{"formula": "CaB2C4", "sg": "Amm2", "xc": "r2SCAN meta-GGA", "B0 [GPa]": 146}
{"formula": "Rb₃La₂NdS₆", "sg": "C2/m", "xc": "r2SCAN+rVV10", "principal EFG component Vzz at the La site [×10²¹ V/m²]": 6.08, "La quadrupolar asymmetry parameter ηQ": 0.00, "magnitude of e²qQ/h at the La site [MHz]": 30.3, "highest La NQR frequency [MHz]": 6.49}
{"formula": "Sc₆PdIn₅", "sg": "Cmmm", "xc": "r2SCAN meta-GGA", "elastic constant C44 [GPa]": 52.8, "elastic constant C55 [GPa]": 55.2, "elastic constant C66 [GPa]": 30.0}
{"formula": "Ba₅AgSi₂", "sg": "I4/mcm", "xc": "r2SCAN meta-GGA", "density ρ [g/cc]": 4.47}
{"formula": "Cu₃Mo₂O₉", "sg": "Pnma", "xc": "r2SCAN+U with the gap of HSE06, with independent particles", "k (film, λ = 193 nm)": 1.01, "film RI at 193 nm": 2.41}
{"formula": "CsRbInGaO₄", "sg": "I4̄", "case": "at 9 gigapascals", "xc": "r2SCAN meta-GGA", "theoretical electronic band gap [eV]": 3.25}
{"formula": "SrNiAl₃", "sg": "Pnma", "xc": "r2SCAN meta-GGA", "volume-specific absorption cross-section σ_abs/V of a small sphere in H₂O (400–700 nm) [μm²/μm³]": 14, "volume-specific absorption cross-section σ_abs/V of a small sphere in H₂O (700–1350 nm) [μm²/μm³]": 6.5}
{"formula": "Hf₃TiCN₃", "sg": "Pm3̄m", "case": "in the Hf₃ZrCN₃ lattice", "xc": "HSE06 hybrid DFT", "theoretical electronic band gap [eV]": 0.00}
{"formula": "HfOS", "sg": "P213", "case": "interstitial H", "xc": "DD-RSH-CAM", "trap level Et − Ev (1+/1−) [eV]": 3.22, "trap depth Ec − Et (1+/1−) [eV]": 1.15}
{"formula": "Ga₃AlP₂Sb₂", "sg": "Cmm2", "xc": "DFT (PBEsol)", "frequency of the lowest Γ-point optical mode (negative values denote imaginary frequencies) [cm-1]": 59.15}
{"formula": "Zr3Pd4Bi2Sb2", "sg": "I-42m", "case": "holes", "xc": "r2SCAN with spin–orbit coupling", "remark": "The undoped crystal's own electrons and holes change the coefficient by 10 μV/K or more up to 10¹⁸ per cm³ at 600 K and up to 10¹⁹ at 900 K, and the second set's often at heavier doping and lower temperature too. Those values, of which some even have their sign reversed, hang on the gap, and on giving electrons and holes the same relaxation time. HSE06 gives these bands a gap of 0.58 eV", "Seebeck coefficient S at T = 900 K and doping concentration 1e+18 cm⁻³ [uV/K]": -21, "Seebeck coefficient S at T = 900 K and doping concentration 1e+19 cm⁻³ [uV/K]": 215, "Seebeck coefficient S at T = 900 K and doping concentration 1e+20 cm⁻³ [uV/K]": 274, "Seebeck coefficient S at T = 900 K and doping concentration 1e+21 cm⁻³ [uV/K]": 115}
{"formula": "Ti₂Co₂RhIrSi₂", "sg": "P4̄m2", "xc": "r2SCAN meta-GGA", "Co-site μ_spin magnitude (incl. SOC) [Bohr magnetons]": 1.63, "Rh-site μ_spin magnitude (incl. SOC) [Bohr magnetons]": 0.30, "Ir-site μ_spin magnitude (incl. SOC) [Bohr magnetons]": 0.23, "spin contribution to the total magnetic moment with SOC [μB per formula unit]": 3.99}
{"formula": "V₂Mn₂₁C₆", "sg": "P1", "xc": "r2SCAN meta-GGA", "heat of formation [eV atom⁻¹]": -0.02}
{"formula": "CaAgF₃", "sg": "R3c", "xc": "HSE06 hybrid DFT", "theoretical electronic band gap [eV]": 4.32}
{"formula": "MgZnSn2As4", "sg": "I-4", "xc": "DFT (PBEsol)", "remark": "doubtful: the gap is so narrow that the bands may be crossed or inverted", "theoretical minimum direct energy gap [eV]": 0.143}
{"formula": "Ta₂Rh₂GaSb", "sg": "I4̄2d", "xc": "HSE06 with spin–orbit coupling", "600 K thermoelectric power (TEP) without doping [uV/K]": -598, "900 K thermoelectric power (TEP) without doping [uV/K]": -504}